Zr4TaC5 in I4/mmm, no. 139 by MACE-MPA-0 (machine-learned potential) -> volume of the unit cell (Z = 2) 254.6 Å³
Li3BiO4 in Fmmm by DFT (PBEsol) (remark: doubtful: it relaxed to a cell whose proportions differ from the given one's by over 8%) -> volume of the unit cell 318.4 Å³, number of formula units Z 4, volume per atom 9.949 Å³
La5Pt2Au2 in Cmce, no. 64 by r2SCAN meta-GGA -> conventional cell volume (36 atoms) 1003 Å³
PtInSn in P-4m2, no. 115 by PET-OMat-S (machine-learned potential) -> unit-cell volume (Z = 4) 274.2 Å³
MgTe in P63mc by DFT (PBEsol) -> unit cell volume 267.2 Å³, number of formula units Z 4, volume per atom 33.40 Å³
La4GeP2Se in Imma, no. 74 by DFT (PBEsol) -> unit-cell volume (32 atoms) 879.1 Å³
Ti5Re3Cd2 in P4mm, no. 99 by r2SCAN+rVV10 -> unit cell volume 164.6 Å³, number of formula units Z 1
Ru in Fm-3m by DFT (PBEsol) -> unit-cell volume (4 atoms) 53.44 Å³, volume per atom 13.36 Å³